Calculated properties

Within r²SCAN shifted to the HSE06 gap, KSnO(PO4) (space group Pna21) is found to have an onset of direct absorption at 1 per μm of 5.82 eV, a computed onset above band gap of 0.64 eV, an onset of direct absorption at 10 per μm of 6.70 eV, a direct absorption at 589 nm of 0.00 per μm and an efficiency of an ideal solar cell 0.5 μm thick by direct absorption of 0.0 %.

The (10-10) surface of CaHgSn (space group P63mc) (4.2 Å film) was studied in HSE06 (remark: doubtful: it includes the strain energy of another functional's geometry), where its surface energy equals 0.8 J/m².

Within r²SCAN with HSE06 band edges, cobalt at the zirconium position (Co(Zr)) in Zr₂WO₄(PO₄)₂ (space group Pbcn, #60) (optimal growth conditions for forming the defect) (remark: further charges may be stable) is found to have a formation energy with Fermi level in mid gap of 1.94 eV.

ZrCl₄ (space group Pca2₁, #29) was studied in r²SCAN+rVV10, where its electrons per atom (filled shells, Zr 4d) equals 2.4, its electrons per atom (filled shells, Cl 3p) equals 5.3 and its band centre from the valence band top (filled shells, Cl 3p) equals -1.43 eV.

AgCu₂F₆ (space group C2/m, #12) was studied in r²SCAN+U, where its mean Bader basin volume (Ag) equals 15.7 Å³, its mean Bader basin volume (Cu) equals 9.0 Å³ and its mean Bader basin volume (F) equals 13.5 Å³.

tungsten(111) (Im3̄m)/orthorhombic silver thioarsenate (010) was studied in r²SCAN+rVV10 (remark: this method failed a lab check: work of separation), where its work of separation equals 3.06 J/m².

Silicon at the hafnium position (Si(Hf)) in HfZrO₄ (space group Pc, #7) (ordered alloy) was studied in r²SCAN (remark: some electrons of Si_Hf(-2) may be the host's own), where its transition level above valence band (-1/-2) equals 4.28 eV.

VRe₃N₂ (space group P6̄m2, #187) was studied in r²SCAN, where its net magnetic moment equals 0.0 μB per atom.

Rb₄LaNp₃Se₈ (space group R3̄m, #166) was studied in r²SCAN+rVV10, where its field gradient Vzz (La) equals 4.29 ×10²¹ V/m², its field gradient's asymmetry (La) equals 0.00, its quadrupole coupling size (La) equals 21.4 MHz and its highest NQR line (La) equals 4.58 MHz.

Ag2ZnCdInGa (space group Pm) (2 + 2 superlattice) was studied in HSEsol (remark: doubtful: the cells may differ in a second way, such as a distortion that only some of them made, so their differences needn't come from the stated change), where its density of states within about 0.4 eV of the Fermi level equals 0.205 states/eV per atom.

C₁₂H₁₂N₄ (space group P2₁/c, #14) was studied in r²SCAN+rVV10, where its bulk over shear modulus equals 2.58, its longitudinal sound speed equals 3.71 km/s, its transverse sound speed equals 1.88 km/s, its mean sound speed equals 2.10 km/s, its Debye temperature equals 307 K and its minimum lattice thermal conductivity equals 1.0 W/(m K).

Experimentally, SnO (P4/nmm) has a smallest direct gap of 2.27 eV. SnO (space group Pmn2₁, #31) was studied in rev-vdW-DF2, where its computed smallest direct gap equals 2.074 eV.